Calculated properties

tetragonal CeNi9Si2 (cerium nickel silicide) (I41/amd) was studied in r2SCAN, where its elastic constant (C11) equals 307 GPa, its elastic constant (C12) equals 138 GPa, its elastic constant (C13) equals 136 GPa, its elastic constant (C33) equals 307 GPa, its elastic constant (C44) equals 73.9 GPa and its elastic constant (C66) equals 76.3 GPa.